Simulation summary

[r²SCAN] PdCu3 in P63/mmc, neutral Cu vacancy, 24-atom cell, Pd-rich: formation energy = 1.08 eV
[r²SCAN] Sr3Ca4Zn in No. 123, neutral carbon interstitial, 32-atom cell, chemical potentials of the pure elements: formation energy = 0.43 eV
[r²SCAN] nickel metasilicate in No. 15, neutral vacancy on the oxygen sublattice (site 3 of 3), 40-atom cell, chemical potentials of the pure elements: formation energy = 5.73 eV
[r²SCAN] YTi2Ga4 in No. 139, neutral vacancy on the yttrium sublattice, yttrium chemical potential at its upper limit: formation energy = 3.33 eV
[MS1] La6In2O in Fm-3m, neutral La-on-In antisite, 36-atom cell, from the pure elements (remark: doubtful: it includes the strain energy of another functional's geometry): formation energy = 2.17 eV
[r²SCAN] Pb2CdSeTe2 in No. 156, neutral antisite cadmium on the tellurium sublattice (next to 6 Pb), 24-atom cell, chemical potentials of the pure elements: formation energy = 2.45 eV
[r²SCAN] Mg2Ga in No. 190, neutral vacancy on the gallium sublattice, Wyckoff position 2b (0, 0, 0.25), in the Ga-rich limit: formation energy = 0.88 eV
[optPBE-vdW] Sn3GeSi2N8 in No. 160, neutral antisite silicon on the nitrogen sublattice (next to 1 Ge), 28-atom cell, chemical potentials of the pure elements: formation energy = 6.42 eV
[PET-OMat-S (machine-learned potential)] Ni14GaAl in P4/mmm, neutral Al-on-Ni antisite (site 3 of 5), 32-atom cell, from the pure elements: formation energy = -0.66 eV
[r²SCAN] RbZn4(BO3)3 in P2/c, neutral Zn vacancy, site 4g at 0.49 0.15 0.12, Zn-rich: formation energy = 6.11 eV
[r²SCAN] Ta5WCN5 in No. 6, neutral vacancy on the nitrogen sublattice (site 1 of 5), 24-atom cell, chemical potentials of the pure elements: formation energy = 3.34 eV
[r²SCAN+SOC] WMo3Ge5Si3 in No. 99, neutral antisite germanium on the silicon sublattice (next to 1 Ge, 1 Mo, 4 Si and 4 W), 48-atom cell, chemical potentials of the pure elements (remark: doubtful: it includes the strain energy of another functional's geometry): formation energy = 0.69 eV
[PBEsol] Sr2GeO4 in I4/mmm, neutral Sr vacancy, 35-atom cell, from the pure elements: formation energy = 8.57 eV
[r²SCAN] CuFeI4 in No. 5, neutral vacancy on the copper sublattice, 36-atom cell, chemical potentials of the pure elements (remark: doubtful: it includes the strain energy of another functional's geometry): formation energy = 0.78 eV
[HSE06] CdZn5S5Te in No. 156, neutral vacancy on the zinc sublattice (site 1 of 5), 36-atom cell, chemical potentials of the pure elements (remark: doubtful: it includes the strain energy of another functional's geometry): formation energy = 4.55 eV
[r²SCAN] Sr2Bi2O5 in No. 62, neutral vacancy on the bismuth sublattice, 4c site (0.31, 0.25, 0.37), under Bi-rich conditions: formation energy = 4.61 eV
[PBEsol] MgIn5Se8 in No. 119, neutral vacancy on the indium sublattice (4-fold site), 28-atom cell, chemical potentials of the pure elements: formation energy = 1.15 eV
[LDA] Hf3TiN2 in No. 38, neutral vacancy on the nitrogen sublattice (next to 4 Hf and 2 Ti), 24-atom cell, chemical potentials of the pure elements (remark: doubtful: it includes the strain energy of another functional's geometry): formation energy = 5.36 eV
[r²SCAN] Sn3Ge12Si in P3m1, neutral Sn vacancy (site 3 of 3), 48-atom cell, from the pure elements: formation energy = 2.26 eV
[PBEsol] Na2HOBr in No. 11, neutral vacancy on the hydrogen sublattice, 30-atom cell, chemical potentials of the pure elements: formation energy = 3.20 eV
[MACE-MPA-0 (machine-learned potential)] ZrPd3 in I4/mmm, neutral Zr-on-Pd antisite (site 2 of 2), 32-atom cell, Zr-rich: formation energy = -0.18 eV
[r²SCAN] TiVCSi in No. 25, neutral vacancy on the carbon sublattice, 32-atom cell, chemical potentials of the pure elements: formation energy = 1.41 eV
[r²SCAN] IrIn8O8 in I4/mmm, neutral C interstitial, 34-atom cell, from the pure elements: formation energy = 1.24 eV
[r²SCAN] CoGa5 in No. 140, neutral boron interstitial, supercell size: 24 atoms, chemical potential limit: Co-rich: formation energy = 1.44 eV